r2SCAN predicts that LaGa₂Si₂ [P3̄m1, no. 164] has a cell volume (Z = 1) of 109.2 Å³.
HSE06 predicts that antiperovskite Mn₃ZnN [Pm3̄m, no. 221] has a volume of the conventional unit cell (5 atoms) of 65.76 Å³ and a volume per atom of 13.15 Å³.
r2SCAN predicts that Cs₃RbTe₂O₈ [P3̄m1, no. 164] has a unit cell volume of 324.5 Å³ and a number of formula units Z of 1.
r2SCAN predicts that RhAl₃ [R3̄m, no. 166] has a cell volume V (hexagonal axes) of 180.3 Å³ and a number of atoms in the cell of 12.
r2SCAN gives Rh₂SiAs [Pmc2₁, no. 26] a volume of the unit cell of 117.8 Å³ and a number of atoms in the cell of 8.
PBEsol gives Ba₂GaNbO₆ [Fm3̄m, no. 225] a conventional cell volume of 517.1 Å³ and a number of atoms in the cell of 40.
LDA predicts that ScGe₂SbTe₅ [P3m1, no. 156] has a volume of the conventional unit cell (9 atoms) of 244.5 Å³.
MACE-MPA-0 (machine-learned potential) gives CaNiO₂ [R3̄m, no. 166] a cell volume V (hexagonal axes) of 138.4 Å³ and a number of formula units Z of 3.
r2SCAN+D3(BJ) predicts that Cs₂LiAuF₆ [I4/mmm, no. 139] has a unit-cell volume (20 atoms) of 341.5 Å³.
PBEsol predicts that HfZr₂Cu [P4/mmm, no. 123] has a cell volume V (Z = 1) of 77.27 Å³.
HSE06 gives Hf₂O₃(SeO₃) [P2₁/c, no. 14] a cell volume (36 atoms) of 419.8 Å³.
r2SCAN gives ZnTi₂GeS₆ [Cm, no. 8] a cell volume V of 411.2 Å³ and a number of formula units Z of 2.
r2SCAN gives PdGe₂ [I4/mcm, no. 140] a unit cell volume (Z = 4) of 201.8 Å³.
HSE06 gives ScMoO₃ [P1̄, no. 2] a volume of the conventional unit cell (Z = 2) of 115.8 Å³ and a volume per atom of 11.58 Å³.
PET-OMat-S (machine-learned potential) predicts that ZrCoSi₂ [Pmn2₁, no. 31] has a cell volume V (8 atoms) of 114.2 Å³.
r2SCAN predicts that Ta₂SbO₆F₃ [P3̄c1, no. 165] has a unit cell volume (24 atoms) of 335.0 Å³ and a volume per atom of 13.96 Å³.